DFT results

r2SCAN + spin-orbit coupling predicts that CrTiGeO6 (space group P42nm) has a magnetic anisotropy constant K of 0.10 MJ/m³ and a magnetocrystalline anisotropy energy of 0.055 meV per magnetic atom.

r2SCAN + spin-orbit coupling predicts that Mn$_2$BiTe (space group P$\bar{6}$m2) has a magnetic anisotropy constant K of -14.1 MJ/m³ and a magnetocrystalline anisotropy energy of -4.3 meV per magnetic atom.